Co8Al (I4/mmm) was studied in DFT (r2SCAN), where its cell volume V (Z = 2) equals 199.4 Å³.
Within DFT (r2SCAN), tetragonal FeHf₄P (No. 124) is found to have a unit-cell volume (Z = 2) of 216.6 Å³.
Sm2Ta2O7Cl2 (C2/m) was studied in DFT (r2SCAN), where its unit-cell volume equals 376.2 Å³ and its number of atoms in the cell equals 26.
monoclinic Al₂CuAg (No. 8) was studied in DFT (PBE), where its volume of the unit cell equals 123.0 Å³ and its number of atoms in the cell equals 8.